According to r²SCAN+rVV10, orthorhombic CsLuUS$_5$ in Cmcm, no. 63 has a magnitude of e²qQ/h at the Lu site of 762 MHz and a Lu NQR frequency ν$_{NQR}$ (highest line) of 156 MHz.

According to r²SCAN, CaZrIr2Al in I-4m2 has a magnitude of e²qQ/h at the Zr site of 22.9 MHz, a Zr NQR frequency ν$_{NQR}$ (highest line) of 6.87 MHz, an electric field gradient V$_{zz}$ at Al of 0.88 ×10²¹ V/m², a η$_Q$(Al) of 0.00, a magnitude of e²qQ/h at the Al site of 3.12 MHz and an Al NQR frequency ν$_{NQR}$ (highest line) of 0.935 MHz.

At the r²SCAN+U level, monoclinic NaBaCr$_2$F$_9$ in P2$_1$/c, no. 14 shows a magnitude of e²qQ/h at the Ba site of 31.8 MHz and a Ba NQR frequency ν$_{NQR}$ (highest line) of 16.1 MHz.

At the r²SCAN level, tetragonal La$_2$Ni$_4$PdSi$_3$ in P$\bar{4}$m2, no. 115 shows a magnitude of e²qQ/h at the Pd site of 91.9 MHz and a Pd NQR frequency ν$_{NQR}$ (highest line) of 27.6 MHz.

At the r²SCAN+rVV10 level, rhombohedral K$_2$LiAsBr$_6$ in R$\bar{3}$, no. 148 shows a magnitude of e²qQ/h at the Li site of 0.0089 MHz, a Li NQR frequency ν$_{NQR}$ (highest line) of 0.0045 MHz, an electric field gradient V$_{zz}$ at As of -0.059 ×10²¹ V/m², a η$_Q$(As) of 0.00, a magnitude of e²qQ/h at the As site of 0.445 MHz and an As NQR frequency ν$_{NQR}$ (highest line) of 0.222 MHz.

According to r²SCAN+rVV10, monoclinic C$_{15}$H$_{14}$BrNO in C2, no. 5 has a magnitude of e²qQ/h at the N site of 3.67 MHz, a N NQR frequency ν$_{NQR}$ (highest line) of 2.89 MHz, an electric field gradient V$_{zz}$ at Br of 74.9 ×10²¹ V/m², a η$_Q$(Br) of 0.09, a magnitude of e²qQ/h at the Br site of 559 MHz and a Br NQR frequency ν$_{NQR}$ (highest line) of 280 MHz.

According to r²SCAN, La2PdPt3Sb4 in P-4m2 has a magnitude of e²qQ/h at the Pd site of 37.8 MHz and a Pd NQR frequency ν$_{NQR}$ (highest line) of 11.4 MHz.

According to r²SCAN, rhombohedral Mg$_2$HfNi$_9$ in R$\bar{3}$m, no. 166 has a magnitude of e²qQ/h at the Hf site of 1830 MHz and a Hf NQR frequency ν$_{NQR}$ (highest line) of 392 MHz.

According to r²SCAN, tetragonal ZrMn$_2$Ge$_2$ in I4/mmm, no. 139 has a magnitude of e²qQ/h at the Mn site of 25.5 MHz, a Mn NQR frequency ν$_{NQR}$ (highest line) of 7.65 MHz, an electric field gradient V$_{zz}$ at Ge of 4.47 ×10²¹ V/m², a η$_Q$(Ge) of 0.00, a magnitude of e²qQ/h at the Ge site of 21.2 MHz and a Ge NQR frequency ν$_{NQR}$ (highest line) of 3.53 MHz.

At the r²SCAN+rVV10 level, monoclinic CeNpAsO in P2$_1$, no. 4 shows a magnitude of e²qQ/h at the O site of 0.467 MHz and an O NQR frequency ν$_{NQR}$ (highest line) of 0.126 MHz.

At the r²SCAN level, tetragonal BaCaSi in P4/nmm, no. 129 shows a magnitude of e²qQ/h at the Ca site of 0.782 MHz, a Ca NQR frequency ν$_{NQR}$ (highest line) of 0.168 MHz, an electric field gradient V$_{zz}$ at Si of 0.39 ×10²¹ V/m² and a η$_Q$(Si) of 0.00.

According to r²SCAN, monoclinic ScPtGaGe in C2/m, no. 12 has a magnitude of e²qQ/h at the Ga site of 10.2 MHz, a Ga NQR frequency ν$_{NQR}$ (highest line) of 5.85 MHz, an electric field gradient V$_{zz}$ at Ge of 5.79 ×10²¹ V/m², a η$_Q$(Ge) of 0.65, a magnitude of e²qQ/h at the Ge site of 27.4 MHz and a Ge NQR frequency ν$_{NQR}$ (highest line) of 4.41 MHz.